Computed values

HfNiGa [P-62m] by r2SCAN -> bulk elastic modulus 163 GPa
Rh2CoAl3 [P4/mmm] by PET-OMat-S (machine-learned potential) -> bulk elastic modulus 183 GPa
V3WAl2C2 [P6_3/mmc] by r2SCAN -> bulk elastic modulus 197 GPa
La2RhSi2 [C2/m] by r2SCAN -> bulk elastic modulus 79 GPa